Compound  Symmetry  System  Theory  net cell magnetic moment change ΔM for one added S atom [μB]
HfTaC₂  R3̄m  interstitial S atom  r2SCAN  0.00